Computed values

| formula | space group | method | result |
|---|---|---|---|
| Cu2CaBa2Tl2O8 | I4/mmm | r2SCAN meta-GGA | shortest Cu–O distance 1.92 Å; shortest Tl–O distance 2.00 Å; shortest Ca–O distance 2.47 Å; shortest Ba–O distance 2.73 Å |
| C10H22O4SeSn2 | P-1 | r2SCAN+rVV10 | shortest H–C distance 1.09 Å; shortest C–O distance 1.25 Å; shortest C–Se distance 1.94 Å; shortest Sn–C distance 2.13 Å |
| Al2Co | I4/mmm | r2SCAN meta-GGA | shortest Co–Al distance 2.50 Å |
| Ir3CoLa2Si4 | P-4m2 | r2SCAN meta-GGA | shortest Co–Si distance 2.41 Å; shortest Ir–Si distance 2.41 Å; shortest La–Ir distance 3.22 Å |